Calculated properties

| Formula | Space group | Theory | Result |
|---|---|---|---|
| Ag2IF | Cmce | r2SCAN+rVV10 | cell volume 664.0 Å³; number of atoms in the cell 32; volume per atom 20.75 Å³ |
| Sc2S | P4/nmm | MACE-MPA-0 (machine-learned potential) | cell volume 122.6 Å³; number of formula units Z 2 |
| K3Na3ZnF8 | R-3m, #166 | DFT-r2SCAN | cell volume (hexagonal axes) 700.2 Å³; number of atoms in the cell 45 |
| Hf3Si3N8 | Imm2, #44 | DFT-PBE | cell volume (28 atoms) 320.3 Å³; volume per atom 11.44 Å³ |
| TiRuSi | Ima2, #46 | DFT-r2SCAN | cell volume (36 atoms) 507.6 Å³ |
| Cs2Ba3Ag18 | R-3m, #166 | r2SCAN+rVV10 | cell volume (hexagonal axes, 69 atoms) 1744 Å³; volume per atom 25.27 Å³ |
| NbMo2Al9 | Fmmm, #69 | DFT-r2SCAN | cell volume (48 atoms) 728.7 Å³ |
| Mg4Pt5Cu | P4/mmm | DFT-r2SCAN | cell volume 150.3 Å³; number of formula units Z 1; volume per atom 15.03 Å³ |
| BaTaNbF6 | P312, #149 | optPBE-vdW | cell volume (9 atoms) 139.2 Å³ |
| CeS | Fm-3m, #225 | SevenNet-0 (machine-learned potential) | cell volume (Z = 4) 184.0 Å³; volume per atom 23.00 Å³ |
| BaPt2S3 | P41212, #92 | DFT-HSE06 | cell volume (24 atoms) 575.5 Å³; volume per atom 23.98 Å³ |
| WNiBe | Pnma, #62 | DFT-PBE | cell volume (Z = 4) 134.2 Å³ |
| HfNiGe | F-43m, #216 | WC | cell volume (12 atoms) 195.5 Å³ |
| BaAgSb | P63/mmc, #194 | DFT-HSE06 | cell volume (6 atoms) 191.5 Å³ |
| A15 Ti3Ir | Pm-3n | DFT-PBEsol | cell volume (8 atoms) 121.7 Å³; volume per atom 15.21 Å³ |
| CoCuGe2 | Pnnm, #58 | PET-OMat-S (machine-learned potential) | cell volume (8 atoms) 117.1 Å³ |
| Rb3Sc2CrO6 | C2/m, #12 | DFT-r2SCAN | cell volume (Z = 2) 337.7 Å³; volume per atom 14.07 Å³ |
| Mg2TaN3 | Cmce, #64 | DFT-r2SCAN | cell volume 606.8 Å³; number of atoms in the cell 48 |
| NaAu4In2 | I4/mmm | DFT-r2SCAN | cell volume (14 atoms) 285.9 Å³; volume per atom 20.42 Å³ |
| Pt3MoSe2Te6 | P3m1, #156 | r2SCAN+rVV10 | cell volume 296.5 Å³; number of atoms in the cell 12 |
| Ti2TaGe | Fm-3m, #225 | LAK | cell volume 266.0 Å³; number of atoms in the cell 16 |
| In4Al2NAs5 | P3m1, #156 | PET-OMat-S (machine-learned potential) | cell volume 301.1 Å³; number of formula units Z 1 |
| Hf2PtS3Se3 | P3m1 | r2SCAN+rVV10 | cell volume 201.3 Å³; number of formula units Z 1 |
| IrNi | Pm-3m, #221 | DFT-PBEsol | cell volume (2 atoms) 24.41 Å³ |
| Ga2ScAlSe6 | R3, #146 | PET-MAD-S 1.6+D3(BJ) (machine-learned potential) | cell volume (hexagonal axes, Z = 3) 648.2 Å³ |
| Ni2AgCu | Fm-3m | PET-OMat-S (machine-learned potential) | cell volume 204.1 Å³; number of atoms in the cell 16 |
| YGa2N3 | P-3m1, #164 | DFT-PBE | cell volume 68.52 Å³; number of atoms in the cell 6 |
| Lu3CuO6 | P-1, #2 | r2SCAN+U | cell volume (10 atoms) 122.0 Å³ |
| Ta2ON2 | Cmc21, #36 | DFT-r2SCAN | cell volume 456.4 Å³; number of atoms in the cell 40 |
| MgAlAsSe | R3m, #160 | PET-OMat-S (machine-learned potential) | cell volume (hexagonal axes) 302.0 Å³; number of formula units Z 3 |
| CoPt2RuSi4 | Pm | DFT-PBEsol | cell volume (Z = 1) 109.0 Å³ |
| ordered Sn0.375Ge0.375Si0.25 | P3m1, #156 | PET-OMat-S (machine-learned potential) | cell volume 218.4 Å³; number of atoms in the cell 8 |